Computed values

When Pt3CuSi6 in R-3m is calculated with DFT (PBEsol), the volume of the conventional unit cell (hexagonal axes, Z = 3) is 468.4 Å³.

When tetragonal PdV₂O₆ in P4₂/mnm, #136 is calculated with r2SCAN+U+rVV10, the cell volume V is 180.4 Å³ and the number of atoms in the cell is 18.

We ran rVV10 on monoclinic Mo₃S₂SeTe₃ in Cm, #8 and found that its unit cell volume (18 atoms) is 412.7 Å³ and its volume per atom is 22.93 Å³.

When orthorhombic Ni₃O₄ in Cmmm, #65 is calculated with r2SCAN+U, the volume of the conventional unit cell (14 atoms) is 138.7 Å³.